Calculated properties

crystal, symmetry, theory, result
EuP6N12H4, Fmm2, r²SCAN+U, mean local plus induced spin moment per Eu atom 7 μB
Cs3PoF8, I-42m, r²SCAN, mean local plus induced spin moment per Po atom 0.33 μB